First-principles data

Ba$_{2}$Cu$_{2}$O$_{5}$V in Cmmm
functional: PBE+U
remark: another spin order may be lower
total magnetic moment per formula unit: 1.6 μB

BHS in Cc
functional: r2SCAN
total magnetic moment per formula unit: 0.00 μB

CoLaSc$_{2}$Y in P4/mmm
functional: r2SCAN
total magnetic moment per formula unit: 0.00 μB

TlCeSe2 in R-3m, no. 166
functional: r2SCAN
remark: the magnetic order is undecided
total magnetic moment per formula unit: 0.00 μB

Hf$_{2}$Rh$_{5}$Sn in Pbam
functional: r2SCAN
total magnetic moment per formula unit: 0.00 μB

Ru$_{2}$Si$_{2}$Zr in I4/mmm
functional: r2SCAN
total magnetic moment per formula unit: 0.00 μB

BaGd$_{2}$Se$_{3}$ in P-3m1
functional: LDA+U
remark: not the ground state
total magnetic moment per formula unit: 14.29 μB

Ir5Sn6Bi in I4mm, no. 107
functional: r2SCAN
total magnetic moment per formula unit: 0.00 μB

MnFe3Ni6 in P21/m
functional: r2SCAN
total magnetic moment per formula unit: 16.52 μB

Rb2Na3InS4 in P42/mcm
functional: PBE
total magnetic moment per formula unit: 0.00 μB

AcGeRu in P4/nmm
functional: r2SCAN
total magnetic moment per formula unit: 0.00 μB

BiAlTeO6 in P-31c
functional: r2SCAN
total magnetic moment per formula unit: 0.00 μB

Ba$_{2}$Rh$_{2}$SiSn in P4mm
functional: r2SCAN+rVV10
total magnetic moment per formula unit: 0.79 μB

Al$_{2}$MoO$_{8}$Sb in Cmmm
functional: TASK
remark: not the ground state
total magnetic moment per formula unit: 1.00 μB

Ag$_{6}$Au$_{2}$Fe in C2/m
functional: LDA
remark: another spin order may be lower
total magnetic moment per formula unit: 2.97 μB

CdK$_{2}$Se$_{2}$SiTe$_{2}$ in Fmm2
functional: HSE06
total magnetic moment per formula unit: 0.00 μB

BiITe in P3m1
functional: r2SCAN+rVV10
total magnetic moment per formula unit: 0.00 μB

EuIr4B4 in P42/n
functional: r2SCAN
total magnetic moment per formula unit: 0.00 μB

full-Heusler AlAu$_{2}$Sc
functional: PBE
total magnetic moment per formula unit: 0.00 μB

Ti5WO13 in P2/m
functional: r2SCAN
total magnetic moment per formula unit: 0.00 μB

CeCo2Ge2 in I4/mmm, no. 139
functional: r2SCAN
total magnetic moment per formula unit: 0.98 μB

Y11In9Ga4 in Cmmm
functional: r2SCAN
total magnetic moment per formula unit: 0.00 μB

CoFe$_{4}$Ga in P4/mmm
functional: PBEsol
total magnetic moment per formula unit: 10.24 μB

DyLuS$_{3}$ in Pnma
functional: r2SCAN
remark: 4f moments left out
total magnetic moment per formula unit: 0.00 μB